Calculated properties

* TiTaNiCu2 [P4/nmm], -3.6% biaxial strain in the (110) plane: r2SCAN meta-GGA strain normal to the (110) plane 3.319 %